AlSiP3 (Pnma, no. 62)
functional: r²SCAN
m_e*: 0.31 m_e

cubic aluminium arsenide
functional: GGA-PBEsol
m_e*: 0.31 m_e
measured: electron mass 0.35 m_e (density-of-states, approximate)

HgGe(BO3)2 (R-3, no. 148)
functional: r²SCAN
m_e*: 0.50 m_e

BN (F-43m), -3% biaxial strain in the (110) plane, other dimensions held
functional: GGA-PBE
m_e*: 0.38 m_e

In2O2(CO3) (Cmcm, no. 63)
functional: r²SCAN
m_e*: 0.33 m_e

NiAs-type magnesium sulphide (P6_3/mmc, no. 194)
functional: r2SCAN+rVV10
m_e*: 0.44 m_e

Y2GeI2 (P-3m1, no. 164)
functional: r2SCAN+rVV10
m_e*: 0.35 m_e

RbLiS (P4/nmm, no. 129)
functional: r²SCAN
m_e*: 0.35 m_e

carbon dioxide-V
functional: LDA
m_e*: 0.87 m_e

zinc blende ZnSe
functional: GGA-PBE
m_e*: 0.10 m_e
measured: electron mass 0.14 m_e (298 K)

AlB3N4 (Imm2, no. 44), pressure: 3 GPa
functional: r2SCAN+D3(BJ)
m_e*: 0.56 m_e

ThGeTe4 (Cmc21)
functional: r²SCAN
m_e*: 0.36 m_e

NaAg3O2 (Ibam, no. 72)
functional: r²SCAN
m_e*: 1.05 m_e

hafnium orthosilicate (I4_1/amd, no. 141), pressure: 12 GPa
functional: GGA-PBE
remark: doubtful
m_e*: 2.78 m_e

GaSeBr (Pnnm, no. 58)
functional: r²SCAN
m_e*: 0.30 m_e

NaLi3Te2 (Pn-3m)
functional: GGA-PBEsol
m_e*: 0.37 m_e